DFT results

BaPd2SnSb [P4/nmm]
functional: r2SCAN meta-GGA
energy above hull: 0.0 meV/atom
cohesive energy: 4.04 eV/atom
states at Fermi level: 0.50 per eV per atom
unenhanced Sommerfeld coefficient: 5.85 mJ/(mol K²)
density: 8.05 g/cm³
formation energy with spin-orbit coupling: -0.826 eV/atom

SrPd9Sb2 [I4_1/amd]
functional: r2SCAN meta-GGA
energy above hull: 6 meV/atom
cohesive energy: 4.12 eV/atom
states at Fermi level: 0.42 per eV per atom
unenhanced Sommerfeld coefficient: 11.8 mJ/(mol K²)
density: 9.92 g/cm³
formation energy with spin-orbit coupling: -0.461 eV/atom

Ru2RhPt [Pmma]
functional: r2SCAN meta-GGA
energy above hull: 16 meV/atom
cohesive energy: 5.94 eV/atom
states at Fermi level: 1.06 per eV per atom
unenhanced Sommerfeld coefficient: 10.00 mJ/(mol K²)
density: 14.85 g/cm³
formation energy with spin-orbit coupling: -0.015 eV/atom

La2Ag4In5 [Immm]
functional: r2SCAN meta-GGA
energy above hull: 43 meV/atom
cohesive energy: 3.21 eV/atom
states at Fermi level: 0.39 per eV per atom
unenhanced Sommerfeld coefficient: 10.1 mJ/(mol K²)
density: 8.07 g/cm³

Cs2Rb3F6 [C2/m]
functional: r2SCAN meta-GGA
energy above hull: 79 meV/atom
cohesive energy: 3.37 eV/atom
states at Fermi level: 1.00 per eV per atom
unenhanced Sommerfeld coefficient: 26.0 mJ/(mol K²)
density: 3.63 g/cm³

TiFeAs [P-62m]
functional: r2SCAN meta-GGA
energy above hull: 28 meV/atom
cohesive energy: 4.75 eV/atom
states at Fermi level: 0.48 per eV per atom
unenhanced Sommerfeld coefficient: 3.39 mJ/(mol K²)
density: 7.11 g/cm³

Pd5InAl2 [I4/mmm]
functional: r2SCAN meta-GGA
energy above hull: 2 meV/atom
cohesive energy: 4.52 eV/atom
states at Fermi level: 0.36 per eV per atom
unenhanced Sommerfeld coefficient: 6.72 mJ/(mol K²)
density: 9.65 g/cm³

LaYAgAl [P4mm]
functional: r2SCAN meta-GGA
energy above hull: 26 meV/atom
cohesive energy: 4.00 eV/atom
states at Fermi level: 0.73 per eV per atom
unenhanced Sommerfeld coefficient: 6.92 mJ/(mol K²)
density: 5.88 g/cm³

Pa4PSe2S [P2/m]
functional: r2SCAN meta-GGA
energy above hull: 2 meV/atom
cohesive energy: 6.10 eV/atom
states at Fermi level: 1.65 per eV per atom
unenhanced Sommerfeld coefficient: 31.04 mJ/(mol K²)
density: 10.46 g/cm³
formation energy with spin-orbit coupling: -1.513 eV/atom

Sc3Pd2Al9 [Immm]
functional: r2SCAN meta-GGA
energy above hull: 58 meV/atom
cohesive energy: 4.35 eV/atom
states at Fermi level: 0.41 per eV per atom
unenhanced Sommerfeld coefficient: 13.6 mJ/(mol K²)
density: 4.08 g/cm³

Sc4InSnN [Cmcm]
functional: r2SCAN meta-GGA
energy above hull: 40 meV/atom
cohesive energy: 4.87 eV/atom
states at Fermi level: 0.10 per eV per atom
unenhanced Sommerfeld coefficient: 1.68 mJ/(mol K²)
density: 4.94 g/cm³
formation energy with spin-orbit coupling: -1.075 eV/atom

Lu2RuRh [Fm-3m]
functional: r2SCAN meta-GGA
energy above hull: 0.0 meV/atom
cohesive energy: 5.86 eV/atom
states at Fermi level: 0.43 per eV per atom
unenhanced Sommerfeld coefficient: 4.08 mJ/(mol K²)
density: 12.57 g/cm³

CeMnH5 [Cmcm]
functional: r2SCAN meta-GGA
energy above hull: 10 meV/atom
cohesive energy: 3.08 eV/atom
states at Fermi level: 0.15 per eV per atom
unenhanced Sommerfeld coefficient: 2.45 mJ/(mol K²)
density: 5.58 g/cm³

AgAuSn3 [C2/c]
functional: r2SCAN meta-GGA
energy above hull: 80 meV/atom
cohesive energy: 3.19 eV/atom
states at Fermi level: 0.33 per eV per atom
unenhanced Sommerfeld coefficient: 3.85 mJ/(mol K²)
density: 9.29 g/cm³
formation energy with spin-orbit coupling: 0.018 eV/atom

Ni10GaB3 [Fm-3m]
functional: r2SCAN meta-GGA
energy above hull: 30 meV/atom
cohesive energy: 5.12 eV/atom
states at Fermi level: 0.52 per eV per atom
unenhanced Sommerfeld coefficient: 17.4 mJ/(mol K²)
density: 8.30 g/cm³

LiBa3Re2O9 [P-3m1]
functional: r2SCAN meta-GGA
energy above hull: 14 meV/atom
cohesive energy: 5.72 eV/atom
states at Fermi level: 0.13 per eV per atom
unenhanced Sommerfeld coefficient: 4.5 mJ/(mol K²)
density: 7.80 g/cm³
formation energy with spin-orbit coupling: -2.494 eV/atom

NiV2Se4 [C2/m]
functional: r2SCAN meta-GGA
energy above hull: 15 meV/atom
states at Fermi level: 0.08 per eV per atom
unenhanced Sommerfeld coefficient: 1.33 mJ/(mol K²)
density: 6.02 g/cm³

NiGe14Si17 [Pm]
functional: r2SCAN meta-GGA
energy above hull: 79 meV/atom
cohesive energy: 4.28 eV/atom
states at Fermi level: 0.07 per eV per atom
unenhanced Sommerfeld coefficient: 5.1 mJ/(mol K²)
density: 3.85 g/cm³

La3Ru2Au [P4/mmm]
functional: r2SCAN meta-GGA
energy above hull: 80 meV/atom
cohesive energy: 5.02 eV/atom
states at Fermi level: 0.36 per eV per atom
unenhanced Sommerfeld coefficient: 5.10 mJ/(mol K²)
density: 9.48 g/cm³
formation energy with spin-orbit coupling: -0.385 eV/atom

Pd2PtSn4 [R-3m]
functional: r2SCAN meta-GGA
energy above hull: 24 meV/atom
cohesive energy: 4.30 eV/atom
states at Fermi level: 0.32 per eV per atom
unenhanced Sommerfeld coefficient: 5.39 mJ/(mol K²)
density: 9.88 g/cm³
formation energy with spin-orbit coupling: -0.438 eV/atom

La2FeCo3 [Cmcm]
functional: r2SCAN meta-GGA
energy above hull: 204 meV/atom
cohesive energy: 4.37 eV/atom
states at Fermi level: 0.66 per eV per atom
unenhanced Sommerfeld coefficient: 9.36 mJ/(mol K²)
density: 8.06 g/cm³

trinickel boride (Ni3B) [Pnma]
functional: r2SCAN meta-GGA
energy above hull: 0.0 meV/atom
cohesive energy: 5.28 eV/atom
states at Fermi level: 0.65 per eV per atom
unenhanced Sommerfeld coefficient: 6.12 mJ/(mol K²)
density: 8.48 g/cm³
measured: Sommerfeld coefficient = 11.2 mJ/(mol K²) (single crystal), density = 8.19 g/cm³ (X-ray)

CaGeSi [R-3m]
functional: r2SCAN meta-GGA
energy above hull: 21 meV/atom
cohesive energy: 4.03 eV/atom
states at Fermi level: 0.17 per eV per atom
unenhanced Sommerfeld coefficient: 1.23 mJ/(mol K²)
density: 3.37 g/cm³

Nb2AuAl [P4/mmm]
functional: r2SCAN meta-GGA
energy above hull: 34 meV/atom
cohesive energy: 5.29 eV/atom
states at Fermi level: 0.63 per eV per atom
unenhanced Sommerfeld coefficient: 5.96 mJ/(mol K²)
density: 10.06 g/cm³
formation energy with spin-orbit coupling: -0.348 eV/atom